DFT results

Q: What does DFT-r2SCAN give for Sc₄Ru₃Cu (#123)?
A: The shear modulus is 59.5 GPa, the Young's modulus is 156 GPa, the Poisson ratio is 0.31, the density is 6.92 g/cm³, the hydrostatic bulk modulus is 137 GPa and the universal anisotropy index is 0.12.